First-principles data

[r2SCAN+rVV10] CsBiGeTe₃ in P2₁/m, No. 11: energy above the convex hull = 21 meV per atom, atomisation energy per atom = 2.99 eV per atom, D_calc = 5.66 g/cc, energy of formation including the spin-orbit interaction = -0.463 eV per atom
[r2SCAN+U] Mg₂MnO₃ in P3̄m1, No. 164: energy above the convex hull = 15 meV per atom, D_calc = 4.25 g/cc
[r2SCAN] NaAtO3 in Pnma: energy above the convex hull = 0.0 meV per atom, D_calc = 6.60 g/cc, energy of formation including the spin-orbit interaction = -0.823 eV per atom
[r2SCAN] Bi₃O₄At in P4/mmm, No. 123: energy above the convex hull = 26 meV per atom, D_calc = 9.47 g/cc, energy of formation including the spin-orbit interaction = -0.973 eV per atom
[r2SCAN+U] KNiH₉C₂O₁₀ in P1̄, No. 2: energy above the convex hull = 0.0 meV per atom, D_calc = 2.35 g/cc
[r2SCAN] KYNb₆F₁₈ in R3, No. 146: energy above the convex hull = 1 meV per atom, atomisation energy per atom = 5.50 eV per atom, D_calc = 4.22 g/cc
[r2SCAN] AgBiPdF6 in P42nm: energy above the convex hull = 78 meV per atom, atomisation energy per atom = 3.44 eV per atom, D_calc = 6.00 g/cc, energy of formation including the spin-orbit interaction = -1.757 eV per atom
[r2SCAN+U] SrCo₂(PO₄)₂ in P1̄, No. 2: energy above the convex hull = 0.0 meV per atom, D_calc = 3.71 g/cc
[r2SCAN] RbAsH₂ in Pmmn, No. 59: energy above the convex hull = 0.0 meV per atom, atomisation energy per atom = 2.37 eV per atom, D_calc = 2.75 g/cc
[r2SCAN] NaMg(SO₄)F·2H₂O in P2₁/m, No. 11: energy above the convex hull = 0.0 meV per atom, atomisation energy per atom = 4.18 eV per atom, D_calc = 2.44 g/cc [expt.: density = 2.42 g/cm³ (uklonskovite, measured specific gravity)]
[r2SCAN+rVV10] Cs2Tl2HgSe4 in P-1: energy above the convex hull = 45 meV per atom, atomisation energy per atom = 2.71 eV per atom, D_calc = 6.34 g/cc, energy of formation including the spin-orbit interaction = -0.718 eV per atom
[r2SCAN] Cs2Ba(O2)2 in I-42d: energy above the convex hull = 0.0 meV per atom, atomisation energy per atom = 3.66 eV per atom, D_calc = 4.84 g/cc
[r2SCAN+U] ZnCr₃O(PO₄)₃ in P2₁/m, No. 11: energy above the convex hull = 73 meV per atom, D_calc = 3.75 g/cc
[r2SCAN] Mg3SiO4F2 in Pnma: energy above the convex hull = 0.0 meV per atom, atomisation energy per atom = 5.61 eV per atom, D_calc = 3.21 g/cc [expt.: density = 3.199 g/cm³ (norbergite, X-ray density, X-ray cell volume)]
[r2SCAN+rVV10] Ag₂MgBr₄ in I4̄2m, No. 121: energy above the convex hull = 87 meV per atom, atomisation energy per atom = 2.91 eV per atom, D_calc = 4.44 g/cc
[r2SCAN] KZnBr3·2H2O in P21/c: energy above the convex hull = 0.0 meV per atom, atomisation energy per atom = 3.18 eV per atom, D_calc = 3.09 g/cc [expt.: KZnBr3(H2O)2 (β, P212121): density = 3 g/cm³ (single crystal, directly measured density)]
[r2SCAN] Rb₂U₃IrO₁₂ in R3̄m, No. 166: energy above the convex hull = 69 meV per atom, atomisation energy per atom = 5.96 eV per atom, D_calc = 6.56 g/cc, energy of formation including the spin-orbit interaction = -2.736 eV per atom
[r2SCAN+rVV10] C₃H₃CuN₂ in P2₁/c, No. 14: energy above the convex hull = 269 meV per atom, atomisation energy per atom = 4.78 eV per atom, D_calc = 1.96 g/cc
[r2SCAN+U] Fr₂TlCeF₆ in Fm3̄m, No. 225: energy above the convex hull = 17 meV per atom, D_calc = 6.17 g/cc
[r2SCAN+U] Cu₃Mn₃O₈ in P4₃2₁2, No. 96: energy above the convex hull = 9 meV per atom, D_calc = 5.61 g/cc
[r2SCAN+rVV10] C₁₅H₁₇F₂NO in P1̄, No. 2: energy above the convex hull = 278 meV per atom, atomisation energy per atom = 4.74 eV per atom, D_calc = 1.45 g/cc
[r2SCAN+rVV10] KNa2AlP2 in Ibam: energy above the convex hull = 67 meV per atom, atomisation energy per atom = 2.94 eV per atom, D_calc = 1.94 g/cc
[r2SCAN] CaLaGa₃S₇ in P2₁, No. 4: energy above the convex hull = 13 meV per atom, atomisation energy per atom = 4.40 eV per atom, D_calc = 3.54 g/cc
[r2SCAN+rVV10] SrSnTeSe in Pmm2, No. 25: energy above the convex hull = 112 meV per atom, atomisation energy per atom = 3.88 eV per atom, D_calc = 5.19 g/cc, energy of formation including the spin-orbit interaction = -1.215 eV per atom
[r2SCAN] Cu₂O in Fd3̄m, No. 227: energy above the convex hull = 241 meV per atom, atomisation energy per atom = 3.82 eV per atom, D_calc = 3.24 g/cc [expt.: Cu2O (Pn-3m): cohesive energy = 1094.4 kJ/mol (298.15 K, atomisation enthalpy at 298 K); Cu2O (cubic, Pn-3m): density = 6 g/cm³ (298 K)]
[r2SCAN+rVV10] Rb₄P₂S₆ in P2₁/c, No. 14: energy above the convex hull = 0.0 meV per atom, atomisation energy per atom = 3.53 eV per atom, D_calc = 2.78 g/cc
[r2SCAN+rVV10] Cs4HTeCl in I4mm: energy above the convex hull = 83 meV per atom, atomisation energy per atom = 2.56 eV per atom, D_calc = 3.86 g/cc, energy of formation including the spin-orbit interaction = -1.234 eV per atom
[r2SCAN+rVV10] C₁₀H₈N₄ in P1̄, No. 2: energy above the convex hull = 300 meV per atom, atomisation energy per atom = 5.11 eV per atom, D_calc = 1.45 g/cc
[r2SCAN+U] AgZnFeF₆ in P3̄1c, No. 163: energy above the convex hull = 31 meV per atom, D_calc = 4.60 g/cc
[r2SCAN+U+rVV10] ordered TiI₀.₅Cl₂.₅ in Amm2, No. 38: energy above the convex hull = 39 meV per atom, D_calc = 3.04 g/cc, energy of formation including the spin-orbit interaction = -1.696 eV per atom
[r2SCAN] Zn₄V₂O₉ in P2₁, No. 4: energy above the convex hull = 8 meV per atom, atomisation energy per atom = 4.79 eV per atom, D_calc = 4.67 g/cc
[r2SCAN+rVV10] vacancy-ordered double perovskite K₂TiCl₆: energy above the convex hull = 0.0 meV per atom, atomisation energy per atom = 3.78 eV per atom, D_calc = 2.48 g/cc [expt.: density = 2.4 g/cm³ (298 K)]